Ti<sub>3</sub>AgC (space group Pm-3m) | r2SCAN meta-GGA | hull distance: 35 meV/atom | cohesive energy: 5.35 eV per atom | total density of states (TDOS) at E<sub>F</sub>: 0.45 per eV per atom | Sommerfeld parameter γ from the bare DOS at E<sub>F</sub>: 5.30 mJ/(mol K²) | volumetric mass density: 5.97 g/cm³